Calculated properties

Within r2SCAN, FeHf5Rh4 (P4/mmm) is found to have a modulus of elasticity in shear of 46.4 GPa, a Young's modulus of 128 GPa, a Poisson's coefficient ν of 0.38, a calculated density of 13.3 g/cm³, a bulk modulus of elasticity of 176 GPa and an elastic anisotropy (universal index) of 1.0. Within r2SCAN+D3(BJ), a 2D sheet of ClErH (two layers, parallel, Cl over H) is found to have a DOS within ~0.2 eV of EF of 2.081 states/eV per atom, a near-EF spin polarization of -97.15 %, a largest local spin magnetic moment μ_spin of 2.789 μ_B and a bilayer binding energy of 0.236 J m-2. Within r2SCAN, Ca2Cu6La (P6/mmm) is found to have a 11 component of the elastic stiffness tensor in Voigt notation of 108 GPa, a 12 component of the elastic stiffness tensor in Voigt notation of 65.1 GPa, a 13 component of the elastic stiffness tensor in Voigt notation of 45.8 GPa, a 33 component of the elastic stiffness tensor in Voigt notation of 66.0 GPa and a 44 component of the elastic stiffness tensor in Voigt notation of 21.4 GPa. Within r2SCAN, Cu3Mn2Sb4 (P63/mmc) is found to have a net μ_spin (SOC) of 6.18 μB per formula unit. RhTeY (F-43m) (at 600 K) was studied in r2SCAN, where its wavenumber below which vibrational modes carry 50% of the heat current equals 72 cm^-1 and its wavenumber below which vibrational modes carry 90% of the heat current equals 120 cm^-1. C2PtU2 (I4/mmm) was studied in phonons alone in PBEsol, with the spins held in order, at 300 K, where its electron MFP for e-ph scattering ℓe-ph(300 K) equals 6.8 nm and its electron-phonon resistivity ρe-ph at room temperature equals 37.04 uOhm cm. The neutral Ar interstitial in Cu2KSe4Ta (Pm) (32-atom cell) was studied in DD-r2SCANH, where its calculated max. energy gap near EF equals 3.004 eV and its calculated HOMO-LUMO gap equals 3.004 eV. CuMgP4O12 (C2/c) (at 300 K) was studied in r2SCAN, where its κL at 100 nm grain size equals 1.8 W/m-K and its constant-volume heat capacity equals 2.25 MJ/(m³ K).